Calculated properties

- Cr2Rh3Zn in No. 47: r2SCAN meta-GGA (remark: The state that began with all its spins parallel lies 78 meV per spin above this order in r2SCAN, which is far less than in the model. So its spins don't follow the model, and none of these values can be relied on) Néel temperature TN 549 K, T_MFA 887 K, Curie-Weiss temperature θCW -723 K, spin-wave bandwidth 247 meV, largest spin-wave velocity 65 km/s, slowest magnon speed 44 km/s
- BeMnSi2O6 in No. 15: r2SCAN+U Néel temperature TN 5.8 K, T_MFA 11 K, Curie-Weiss temperature θCW 6.1 K, spin-wave bandwidth 2.1 meV, largest spin-wave velocity 0.19 km/s, slowest magnon speed 0.16 km/s
- PbMn(SO4)2 in P43212: r2SCAN+U Néel temperature TN 3.7 K, T_MFA 8.6 K, Curie-Weiss temperature θCW -9.2 K, spin-wave bandwidth 0.92 meV
- NbCoIrZn in F-43m: r2SCAN meta-GGA Néel temperature TN 447 K, T_MFA 593 K, spin-wave bandwidth 429 meV, largest spin-wave velocity 84 km/s
- Sr2MnAs2 in Cmc21: r2SCAN meta-GGA Néel temperature TN 66 K, T_MFA 223 K, Curie-Weiss temperature θCW -279 K, spin-wave bandwidth 24 meV, largest spin-wave velocity 13 km/s
- ZnRu2O6 in P42/mnm: r2SCAN meta-GGA Néel temperature TN 572 K, T_MFA 870 K, Curie-Weiss temperature θCW -973 K, spin-wave bandwidth 201 meV, largest spin-wave velocity 77 km/s, slowest magnon speed 55 km/s
- VCuSb in No. 139: r2SCAN meta-GGA (remark: The state that began with all its spins parallel has lost its moments, and lies 64 meV per spin above this order in r2SCAN, which is far less than parallel spins do in the model. So its spins don't follow the model, and none of these values can be relied on) Néel temperature TN 590 K, T_MFA 1180 K, Curie-Weiss temperature θCW -1580 K, spin-wave bandwidth 533 meV, largest spin-wave velocity 150 km/s
- Y3TcO7 in No. 20: r2SCAN meta-GGA Néel temperature TN 41 K, slowest magnon speed 4.4 km/s
- KIrHCl6 in P1: r2SCAN+rVV10 Néel temperature TN 43 K, T_MFA 104 K, Curie-Weiss temperature θCW -104 K, spin-wave bandwidth 54 meV, largest spin-wave velocity 43 km/s
- Sr2YMoO6 in C2/m: r2SCAN+U Néel temperature TN 19 K, T_MFA 43 K, Curie-Weiss temperature θCW -41 K, spin-wave bandwidth 23 meV, largest spin-wave velocity 16 km/s, slowest magnon speed 1.4 km/s
- CoGaF5 in No. 15: r2SCAN+U Néel temperature TN 2.8 K, T_MFA 7.5 K, Curie-Weiss temperature θCW -11 K, spin-wave bandwidth 1.5 meV, largest spin-wave velocity 0.78 km/s, slowest magnon speed 0.14 km/s
- AgFeS2 in I-42d: r2SCAN meta-GGA Néel temperature TN 858 K, T_MFA 1340 K, Curie-Weiss temperature θCW -1310 K, spin-wave bandwidth 168 meV, largest spin-wave velocity 68 km/s, slowest magnon speed 48 km/s
- Tl3Ni2CoF9 in P-3m1: r2SCAN+U Néel temperature TN 140 K, T_MFA 198 K, Curie-Weiss temperature θCW -197 K, spin-wave bandwidth 52 meV, largest spin-wave velocity 14 km/s
- (NH4)2VF5 in Pnma: r2SCAN+U+rVV10 Néel temperature TN 0.60 K, T_MFA 3.8 K, Curie-Weiss temperature θCW -3.5 K, spin-wave bandwidth 0.99 meV, largest spin-wave velocity 0.54 km/s, slowest magnon speed 0.07 km/s
- CaMg2MnS4 in No. 139: r2SCAN meta-GGA Néel temperature TN 93 K, T_MFA 207 K, Curie-Weiss temperature θCW -223 K
- CsGdBeTe3 in Cmcm: r2SCAN+rVV10 Néel temperature TN 5.3 K, T_MFA 13 K, Curie-Weiss temperature θCW -12 K, spin-wave bandwidth 1.0 meV, largest spin-wave velocity 0.73 km/s